First-principles data

Ba3AsI3 [R3c]; r2SCAN+rVV10; unit cell volume (hexagonal axes, 42 atoms): 1687 Å³
TiPtS4 [P2/m]; PBE+D3(BJ); unit cell volume: 109.0 Å³; number of formula units Z: 1
Ca2Pd2Hg [Immm]; r²SCAN; unit cell volume: 225.2 Å³; number of atoms in the cell: 10
Ca2AsBr [I41/amd]; GGA-PBEsol; unit cell volume (16 atoms): 429.1 Å³
BC2N [Pmm2]; PET-OMat-S (machine-learned potential); unit cell volume: 23.70 Å³; number of atoms in the cell: 4; volume per atom: 5.924 Å³
CaInAlS4 [I-4]; r²SCAN; unit cell volume (Z = 2): 333.6 Å³
Sr4PtAu [P4/mmm]; PET-OMat-S (machine-learned potential); unit cell volume: 215.6 Å³; number of atoms in the cell: 6
NiAl2 [I4/mmm]; GGA-PBEsol; unit cell volume (Z = 2): 79.07 Å³
Ba2NbZrO6 [P4/mmm]; GGA-PBEsol; unit cell volume: 141.6 Å³; number of formula units Z: 1
C [R-3m]; LDA; unit cell volume (hexagonal axes, 12 atoms): 106.4 Å³
Mn2ScSbO6 [R3]; r2SCAN+U; unit cell volume (hexagonal axes): 348.9 Å³; number of atoms in the cell: 30
MoIr [Pnma]; r²SCAN; unit cell volume (Z = 8): 237.0 Å³
NiRhF8 [P-1]; r2SCAN+U; unit cell volume (Z = 1): 122.3 Å³
K2CdO2 [I4/mmm]; PBEsol+D3; unit cell volume: 200.7 Å³; number of atoms in the cell: 10; volume per atom: 20.07 Å³
MnFe8Pd3 [Pmmm]; r²SCAN; unit cell volume (12 atoms): 157.7 Å³; volume per atom: 13.15 Å³
VAu [Cmmm]; PET-OMAD-S (machine-learned potential); unit cell volume (8 atoms): 119.4 Å³
NdAu2Si2 [I4/mmm]; r²SCAN; unit cell volume: 190.1 Å³; number of formula units Z: 2; volume per atom: 19.01 Å³
YAuZn11 [C2/m]; r²SCAN; unit cell volume: 403.0 Å³; number of atoms in the cell: 26
AgMgHBr2 [Pmmm]; MACE-MPA-0 (machine-learned potential); unit cell volume: 103.6 Å³; number of atoms in the cell: 5
In2Ga2BN5 [R3m]; GGA-PBEsol; unit cell volume (hexagonal axes): 356.4 Å³; number of atoms in the cell: 30; volume per atom: 11.88 Å³
Mg2Ge4S3Se3 [Cm]; r²SCAN; unit cell volume: 506.7 Å³; number of atoms in the cell: 24
pyrite-type MgTe2 [Pa-3]; r²SCAN; unit cell volume: 355.6 Å³; number of atoms in the cell: 12
Hf2Ir2Co2InZn [P-4m2]; r²SCAN; unit cell volume (Z = 1): 125.9 Å³
BaCdV2O7 [Pnma]; r²SCAN; unit cell volume: 653.0 Å³; number of atoms in the cell: 44
VGeSi [P4/nmm]; PET-OMat-S (machine-learned potential); unit cell volume (6 atoms): 83.58 Å³
Zr5O3 [P-62m]; r²SCAN; unit cell volume: 378.7 Å³; number of atoms in the cell: 24
CuAl3 [C2/c]; HISS; unit cell volume (16 atoms): 240.4 Å³
VPd2Au [P4/mmm]; GGA-PBEsol; unit cell volume (Z = 1): 58.78 Å³
YAlN2 [R-3m]; WC; unit cell volume (hexagonal axes): 135.4 Å³; number of atoms in the cell: 12; volume per atom: 11.29 Å³
ZnTiN2 [P3m1]; r²SCAN; unit cell volume: 42.32 Å³; number of atoms in the cell: 4
PtHgF6 [R-3]; r2SCAN+rVV10; unit cell volume (hexagonal axes, Z = 3): 327.2 Å³
LiZnSeH [R-3m]; HSE06; unit cell volume (hexagonal axes): 392.0 Å³; number of formula units Z: 6